[r2SCAN] Pd/GaN junction, Pd(001) on GaN(0001), with Be_Ga at the interface, areal density 0.71 × 10¹⁴ cm⁻² (remark: the reference site may not be converged; an idealized interface; this method failed its lab check on Si and Ge): ΔE_seg (GaN bulk → interface) = -0.45 eV
[r2SCAN] Sn replacing Al or Ga at the interface of Al0.25Ga0.75N grown on GaN(0001), areal density 2.85 × 10¹⁴ cm⁻²: ΔE_seg (GaN bulk → interface) = 0.03 eV, ΔE_seg (Al0.25Ga0.75N bulk → interface) = -0.06 eV, site-energy difference ΔE (Al0.25Ga0.75N interior − GaN interior) = 0.09 eV
[r2SCAN] Sc impurity at the Ti site of the TiSi(111)/Si(001) heterointerface, areal density 0.56 × 10¹⁴ cm⁻² (remark: an idealized interface; this method failed its lab check): ΔE_seg (TiSi bulk → interface) = -0.69 eV, n-SBH shift relative to the undoped interface = 0.01 eV
[HSE06] Al-doped NiGe(010)/Ge(001) interface (Al on Ge site), areal density 1.55 × 10¹⁴ cm⁻² (remark: a lone dopant may differ; an idealized interface; the same calculation in r2SCAN failed its lab check): interface segregation energy E_seg with respect to bulk Ge = -1.28 eV, ΔE_seg (NiGe bulk → interface) = -0.23 eV, site energy inside NiGe with respect to that inside Ge = -1.05 eV
[r2SCAN] H as an interstitial at the interface of C49-TiSi2(010) on Si(001), 1.69×10¹⁴ per cm² (remark: another sort of site lies lower; the contact is strongly strained; an idealized interface; this method failed its lab check): interface segregation energy E_seg with respect to bulk Si = -1.54 eV, energy change on moving the dopant from bulk C49-TiSi2 to the interface = -0.93 eV, E_bulk(impurity in C49-TiSi2) − E_bulk(impurity in Si) = -0.61 eV